{"formula": "Ag3Se2", "sg": "P-421m", "xc": "r²SCAN", "magnetisation [T]": 0.050, "spin polarisation at Fermi level [%]": -18}
{"formula": "Mo2C", "sg": "Pnnm", "xc": "optB88-vdW", "calculated band gap [eV]": 0.00, "experimental value": "MoC0.5 (alloy, β, hexagonal, P63/mmc): band gap 0 eV (a metal, no gap)"}